HSE run on triclinic MnFe3Nb8O24 (P1) finished: calculated direct band gap = 2.40 eV
r²SCAN run on tetragonal Sr3Ti2O5F4 (I4/mmm) finished: average net Bader charge per Sr atom = 1.69 e, average net Bader charge per Ti atom = 2.36 e, average net Bader charge per O atom = -1.30 e, average net Bader charge per F atom = -0.82 e
r²SCAN run on hexagonal HfPdAs (P-62m) finished: maximum phonon wavenumber = 245 1/cm, first moment of the normalized phonon density of states = 132 1/cm, Debye temperature θD from the average phonon frequency = 254 K, largest phonon band gap = 18 1/cm, zero-point vibrational energy = 24.6 meV atom⁻¹, specific isochoric heat capacity cv at T = 298 K = 0.200 kJ/(kg K)
r²SCAN run on Ba2RuO5 (P4/mmm) finished: incompressibility = 76 GPa
r²SCAN run on cubic Ni3CdN (Pm-3m) finished: Tc assuming an effective Coulomb repulsion μ* of 0.10 = 7.0 K, Tc assuming an effective Coulomb repulsion μ* of 0.16 = 4.0 K
r²SCANh run on trigonal Zn4ZrTi3N8 (P3m1) finished: calculated SOC-corrected band gap = 2.18 eV, mass density = 5.76 g cm⁻³, formation energy ΔEcp relative to the most competing phases = 49 meV atom⁻¹
r²SCAN run on orthorhombic Au5Zn6Ga (Cmmm) finished: electron occupation of the 5d subshell per gold atom = 9.8, occupied Au 5d band centre relative to EF = -5.27 eV, electron occupation of the 3d subshell per zinc atom = 10, occupied Zn 3d band centre relative to EF = -8.02 eV, electron occupation of the 4s subshell per gallium atom = 1.7, occupied Ga 4s band centre relative to EF = -6.42 eV
r²SCAN+rVV10 run on orthorhombic RbCeCdSe3 (Cmcm) finished: ΔHf = -1.58 eV/atom
r²SCAN run on tetragonal CaAuZn2Sn (I4mm) finished: average Bader volume per Ca atom = 15.0 Å3, average Bader volume per Au atom = 28.6 Å3, average Bader volume per Zn atom = 16.9 Å3, average Bader volume per Sn atom = 29.9 Å3
PBEsol+D4 run on tetragonal NaAuAl2Se4 (I-4) (remark: doubtful) finished: average ε∞ = 7.046, mean long-wavelength refractive index = 2.654
GGA-PBEsol run on Mn2Ga2Si, (0001) film, ca. 10 Å thick, in the ordered crystal's own setting, outermost Ga sites occupied by In finished: magnetic moment = 0.80 Bohr magnetons per atom
r²SCAN run on Sc8RuAg2 (C2/m) finished: elastic modulus c46 = 2.9 GPa
SevenNet-l3i5 (machine-learned potential) run on cubic AgCu2 (Fd-3m), Au_{Ag}, 1 in every 8 substituted finished: energy of substitution = -0.16 eV
HSE run on hexagonal CdS (P6_3mc), N_{S}, 2b position, fractional coordinates 1/3, 2/3, 0.44 finished: (+3/+2) triple donor level above the valence band = 0.19 eV, (+3/+2) triple donor level below the conduction band = 2.00 eV, (0/-1) acceptor level above the valence band = 0.63 eV, (0/-1) acceptor level below the conduction band = 1.55 eV
DFT-LDA run on Ti2SnS6 (P-31m) finished: calculated VBM–CBM gap = 0.00 eV
r²SCAN run on Co2Cu2Al (I4/mmm) (remark: doubtful: it relaxed to a cell whose proportions differ from the given one's by over 8%) finished: volume = 11.7 A^3/atom